{"formula": "scheelite LuVO4", "xc": "HSE06 hybrid DFT", "electronic permittivity": 4.48, "refractive index": 2.12, "birefringence": 0.098, "reflectance below the gap": 0.128, "electronic polarisability [Å³ per formula unit]": 8.70}
{"formula": "tetragonal BaTbMn2O5", "sg": "No. 129", "xc": "r2SCAN+U", "electrons per atom (filled shells, O 2p)": 5.1, "band centre from the Fermi level (filled shells, O 2p) [eV]": -4.08}
{"formula": "tetragonal Cd2OS", "sg": "No. 122", "xc": "r2SCAN + SOC", "remark": "The undoped crystal's own electrons and holes change the coefficient by 10 μV/K or more up to 10¹⁸ per cm³ at 600 K and up to 10¹⁹ at 900 K, and the second set's often at heavier doping and lower temperature too. Those values, of which some even have their sign reversed, hang on the gap, and on giving electrons and holes the same relaxation time. r2SCAN usually makes a gap too narrow. HSE06 gives these bands a gap of 1.33 eV", "undoped Seebeck coefficient (600 K) [μV/K]": -453, "undoped Seebeck coefficient (900 K) [μV/K]": -300}
{"formula": "olivine-type Mg2SnS4", "case": "electrons", "xc": "r2SCAN + SOC", "Seebeck coefficient at 900 K (doping 1e+18 per cm³) [μV/K]": -698, "Seebeck coefficient at 900 K (doping 1e+19 per cm³) [μV/K]": -500, "Seebeck coefficient at 900 K (doping 1e+20 per cm³) [μV/K]": -302, "Seebeck coefficient at 900 K (doping 1e+21 per cm³) [μV/K]": -110}
{"formula": "CaLa2NpN4", "sg": "Fmm2", "xc": "r2SCAN meta-GGA", "sizes of spin moments (with spin-orbit coupling, Np) [μB]": 2.31, "net spin moment (with spin-orbit coupling) [μB per formula unit]": 2.84}
{"formula": "monoclinic ZrSnO4", "sg": "No. 13", "xc": "G₀W₀@r2SCAN", "calculated excess of the least direct gap over the band gap by G0W0, before the exciton [eV]": 0.09}
{"formula": "delta-WC", "case": "+3% strain along [11-20], no Poisson relaxation", "xc": "DFT-LDA", "calculated band gap [eV]": 0.00, "measured": "unstrained WC (P-6m2): band gap 0 eV (a metal, no gap)"}
{"formula": "cubic CoAsS", "sg": "No. 198", "case": "holes", "xc": "HSE06 + SOC", "Seebeck coefficient at 600 K (doping 1e+18 per cm³) [μV/K]": 668, "Seebeck coefficient at 600 K (doping 1e+19 per cm³) [μV/K]": 471, "Seebeck coefficient at 600 K (doping 1e+20 per cm³) [μV/K]": 279, "Seebeck coefficient at 600 K (doping 1e+21 per cm³) [μV/K]": 119}
{"formula": "alpha-GeTe", "case": "T = 300 K", "xc": "r2SCAN+rVV10", "lattice thermal conductivity (a) [W/(m K)]": 4.6, "lattice thermal conductivity (b) [W/(m K)]": 4.6, "lattice thermal conductivity (c) [W/(m K)]": 2.8, "measured": "thermal conductivity 3.37 W/(m K) (rhombohedral, polycrystal, 7.8e+20 carriers per cm³, 298 K, lattice part), thermal conductivity 3 W/(m K) (1e+21 carriers per cm³, 300 K, lattice part, pristine, p-type)"}
{"formula": "Zn2Sn3O8", "sg": "P63mc", "xc": "r2SCAN meta-GGA", "largest shear thickness coupling k2 [%]": 0.9, "largest clamped film e31f [C/m²]": 0.15, "largest harvesting figure [GPa]": 0.25}
{"formula": "orthorhombic LaCrOSe2", "sg": "No. 62", "xc": "r2SCAN meta-GGA", "bulk modulus [GPa]": 83}
{"formula": "rhombohedral Ti4TaNi5Sn5", "sg": "No. 160", "xc": "r2SCAN meta-GGA", "unscreened plasma energy of free electrons [eV]": 1.79, "least unscreened plasma energy over polarisations [eV]": 1.24, "lowest plasmon [eV]": 15.77, "sunlight absorbed by an opaque piece [%]": 51, "daylight through a 10 nm film [%]": 16, "width of hyperbolic range [eV]": 0.00}
{"formula": "monoclinic TlNBr", "sg": "No. 14", "xc": "r2SCAN+rVV10", "field gradient Vzz (Br) [×10²¹ V/m²]": -1.21, "field gradient's asymmetry (Br)": 0.91, "quadrupole coupling size (Br) [MHz]": 9.05, "highest NQR line (Br) [MHz]": 5.12}
{"formula": "triclinic Li3V5O10", "sg": "No. 2", "xc": "r2SCAN+U shifted to the HSE06 gap", "refractive index at 589 nm (at 10° from a)": 2.18, "refractive index at 589 nm (nearly perpendicular to the ab plane)": 2.29, "refractive index at 589 nm (at 23° from b)": 2.67}
{"formula": "tetragonal RhPdZn2", "sg": "No. 123", "xc": "r2SCAN meta-GGA", "resistivity times mean free path along worst axis [×10⁻¹⁶ Ω m²]": 15.0}
{"formula": "orthorhombic SrTi2O5", "sg": "No. 65", "xc": "HSE06 hybrid DFT", "calculated least direct gap [eV]": 3.28, "calculated band gap with spin-orbit coupling [eV]": 2.91}